First-principles data

When orthorhombic Ba₂Cu₃O₅ in No. 65 is calculated with r2SCAN, the ΔHf is -1.6 eV per atom.